Simulation summary

LDA predicts that LiSe [P1̄, No. 2] has a cell volume (4 atoms) of 80.29 Å³.
HSE06 gives LiHF2 [R-3m] a unit cell volume (hexagonal axes, Z = 3) of 101.2 Å³ and a volume per atom of 8.437 Å³.
PET-MAD-S 1.6 (machine-learned potential) gives Rb2WClI2Br3 [Fmm2] a unit-cell volume (36 atoms) of 1236 Å³.
r2SCAN gives CuO₄Sc₂ [P2₁/c, No. 14] a conventional cell volume of 155.5 Å³, a number of formula units Z of 2 and a volume per atom of 11.11 Å³.
PBEsol gives As₂Mg [I4₁22, No. 98] a unit cell volume of 284.3 Å³, a number of atoms in the cell of 12 and a volume per atom of 23.69 Å³.
PET-OMat-S+D3(BJ) (machine-learned potential) gives Ge₃N₈Sn₃ [Pm, No. 6] a unit cell volume of 200.1 Å³, a number of formula units Z of 1 and a volume per atom of 14.29 Å³.
PBE gives GeMnTe₄Tl₂ [I4̄2m, No. 121] a unit cell volume of 519.0 Å³ and a number of formula units Z of 2.
PBEsol gives Sc3InAlN5 [I4mm] a unit cell volume of 220.6 Å³ and a number of formula units Z of 2.